Task: estimate the r2SCAN result for YSc2Rh3 (space group P4/mmm).
Answer: bare intraband plasma frequency ħω_p 4.75 eV, smallest principal value of unscreened ħω_p 4.59 eV, lowest plasmon energy 10.94 eV, Q_LSP (−ε′/ε″) at 633 nm 0.40, total solar absorptance of an opaque surface 41 % and daylight transmission at 10 nm thickness 44 %

Task: estimate the r2SCAN result for YbFe2Si2 (space group I4/mmm).
Answer: bare intraband plasma frequency ħω_p 3.35 eV, smallest principal value of unscreened ħω_p 3.11 eV, lowest plasmon energy 17.44 eV, Q_LSP (−ε′/ε″) at 633 nm 0.11, total solar absorptance of an opaque surface 46 % and daylight transmission at 10 nm thickness 35 %

Task: estimate the r2SCAN result for CaMgRhGe2 (space group I-4m2).
Answer: bare intraband plasma frequency ħω_p 3.93 eV, smallest principal value of unscreened ħω_p 3.59 eV, lowest plasmon energy 14.79 eV, total solar absorptance of an opaque surface 46 %, daylight transmission at 10 nm thickness 37 % and spectral width of the indefinite-permittivity range 0.00 eV

Q: What does r2SCAN give for La3Pd12Sn (space group P4/mmm)?
A: The bare intraband plasma frequency ħω_p is 3.26 eV, the smallest principal value of unscreened ħω_p is 2.75 eV, the lowest plasmon energy is 9.96 eV, the total solar absorptance of an opaque surface is 50 %, the daylight transmission at 10 nm thickness is 22 % and the spectral width of the indefinite-permittivity range is 0.00 eV.

Task: estimate the r2SCAN result for Fe5Ge (space group P-3m1).
Answer: bare intraband plasma frequency ħω_p 5.20 eV, smallest principal value of unscreened ħω_p 4.47 eV, lowest plasmon energy 17.13 eV, Q_LSP (−ε′/ε″) at 633 nm 0.33, total solar absorptance of an opaque surface 39 % and daylight transmission at 10 nm thickness 29 %

Q: What does r2SCAN give for BaCu12Si6 (space group R-3m)?
A: The bare intraband plasma frequency ħω_p is 3.23 eV, the lowest plasmon energy is 14.38 eV, the Q_LSP (−ε′/ε″) at 633 nm is 0.03, the total solar absorptance of an opaque surface is 41 %, the daylight transmission at 10 nm thickness is 26 % and the spectral width of the indefinite-permittivity range is 0.00 eV.

Q: What does r2SCAN give for YPtCu4 (space group F-43m)?
A: The bare intraband plasma frequency ħω_p is 4.51 eV, the lowest plasmon energy is 13.55 eV, the Q_LSP (−ε′/ε″) at 633 nm is 0.17, the total solar absorptance of an opaque surface is 39 %, the daylight transmission at 10 nm thickness is 33 % and the average interband ε₂ between 800 and 2500 nm is 41.

Q: What does r2SCAN give for ThGa (space group Pnma)?
A: The bare intraband plasma frequency ħω_p is 3.06 eV, the smallest principal value of unscreened ħω_p is 2.16 eV, the lowest plasmon energy is 13.84 eV, the Q_LSP (−ε′/ε″) at 633 nm is 0.02, the total solar absorptance of an opaque surface is 40 % and the daylight transmission at 10 nm thickness is 17 %.

Q: What does r2SCAN give for MgCoRhGa (space group F-43m)?
A: The bare intraband plasma frequency ħω_p is 4.69 eV, the lowest plasmon energy is 16.37 eV, the Q_LSP (−ε′/ε″) at 633 nm is 0.45, the total solar absorptance of an opaque surface is 38 %, the daylight transmission at 10 nm thickness is 27 % and the average interband ε₂ between 800 and 2500 nm is 31.

Q: What does r2SCAN give for YPtSn3 (space group Cmmm)?
A: The bare intraband plasma frequency ħω_p is 3.90 eV, the smallest principal value of unscreened ħω_p is 1.87 eV, the lowest plasmon energy is 13.16 eV, the total solar absorptance of an opaque surface is 43 %, the daylight transmission at 10 nm thickness is 19 % and the spectral width of the indefinite-permittivity range is 0.00 eV.

Q: What does r2SCAN give for Ca2CuAu7 (space group P-4m2)?
A: The bare intraband plasma frequency ħω_p is 4.82 eV, the smallest principal value of unscreened ħω_p is 4.23 eV, the lowest plasmon energy is 9.97 eV, the Q_LSP (−ε′/ε″) at 633 nm is 0.41, the total solar absorptance of an opaque surface is 38 % and the daylight transmission at 10 nm thickness is 39 %.

Q: What does r2SCAN give for TiRu6Ga5 (space group Cmmm)?
A: The bare intraband plasma frequency ħω_p is 4.73 eV, the smallest principal value of unscreened ħω_p is 4.28 eV, the lowest plasmon energy is 19.51 eV, the total solar absorptance of an opaque surface is 44 %, the daylight transmission at 10 nm thickness is 31 % and the spectral width of the indefinite-permittivity range is 0.00 eV.

Task: estimate the r2SCAN result for PtCuAuZn (space group Pmmm).
Answer: bare intraband plasma frequency ħω_p 6.08 eV, smallest principal value of unscreened ħω_p 4.44 eV, Q_LSP (−ε′/ε″) at 633 nm 0.41, total solar absorptance of an opaque surface 34 %, daylight transmission at 10 nm thickness 24 % and spectral width of the indefinite-permittivity range 0.00 eV

Task: estimate the r2SCAN result for Sc5Pd2Al4 (space group Pbam).
Answer: bare intraband plasma frequency ħω_p 2.91 eV, smallest principal value of unscreened ħω_p 1.63 eV, lowest plasmon energy 13.33 eV, Q_LSP (−ε′/ε″) at 633 nm 0.03, total solar absorptance of an opaque surface 42 % and daylight transmission at 10 nm thickness 22 %

Q: What does r2SCAN give for tetragonal lanthanum carbide (space group I4/mmm)?
A: The bare intraband plasma frequency ħω_p is 5.74 eV, the smallest principal value of unscreened ħω_p is 5.25 eV, the lowest plasmon energy is 2.68 eV, the photon-energy span of the clear window above the plasmon is 0.13 eV, the Q_LSP (−ε′/ε″) at 633 nm is 5.4 and the total solar absorptance of an opaque surface is 28 %.

Q: What does r2SCAN give for ZrZn11Ga (space group C2/m)?
A: The bare intraband plasma frequency ħω_p is 5.02 eV, the smallest principal value of unscreened ħω_p is 4.75 eV, the lowest plasmon energy is 13.41 eV, the total solar absorptance of an opaque surface is 37 %, the daylight transmission at 10 nm thickness is 9 % and the spectral width of the indefinite-permittivity range is 0.00 eV.